Simulation summary

Ca2Fe(PO4)2·4H2O (P-1) by r²SCAN+U (remark: without LO-TO splitting) => highest optical phonon frequency at Γ 3304 cm^-1
Zr4AgCu (Cmmm) by GGA-PBEsol (remark: without LO-TO splitting) => highest optical phonon frequency at Γ 210 cm^-1
Ba2BiInSe5 (Cmc2_1, orthorhombic) by r²SCAN+rVV10 (remark: without LO-TO splitting) => highest optical phonon frequency at Γ 237 cm^-1
AuAg4 (Immm, orthorhombic) by EAM (force field) (remark: without LO-TO splitting) => highest optical phonon frequency at Γ 166 cm^-1
chalcopyrite MgSiP2 (I-42d) by r²SCANh (remark: without LO-TO splitting) => highest optical phonon frequency at Γ 489 cm^-1
FrAgCu2Se2 (C2/m, monoclinic), under biaxial strain of +2% in the (010) plane by r²SCAN (remark: without LO-TO splitting) => highest optical phonon frequency at Γ 326 cm^-1
Sc3Rh2Zn (P4/mmm, tetragonal) by r²SCAN (remark: without LO-TO splitting) => highest optical phonon frequency at Γ 293 cm^-1
Mo5Pt (Cmmm), on the lattice of V5Pt by PET-OMat-S (machine-learned potential) (remark: without LO-TO splitting) => highest optical phonon frequency at Γ 313 cm^-1
LaSbTe (P4/nmm) by r²SCAN+rVV10 (remark: has imaginary modes; without LO-TO splitting) => highest optical phonon frequency at Γ 140 cm^-1
tetradymite (Bi2Te2S) (R-3m), +2.25% shear strain between [1-100] and [0001] by LDA (remark: without LO-TO splitting) => highest optical phonon frequency at Γ 197 cm^-1
BaPt4Cd (F-43m) by GGA-PBEsol (remark: without LO-TO splitting) => highest optical phonon frequency at Γ 206 cm^-1
CuSiBiS (R3m, rhombohedral) by PET-OMAD-S (machine-learned potential) (remark: without LO-TO splitting) => highest optical phonon frequency at Γ 502 cm^-1